Simulation summary

We ran r2SCAN meta-GGA on Bi5As4Te (Immm) and found that its cell volume (Z = 2) is 568.1 Å³ and its volume per atom is 28.40 Å³.
When Mo2Pd3 (C2/m) is calculated with r2SCAN meta-GGA, the cell volume (10 atoms) is 149.6 Å³.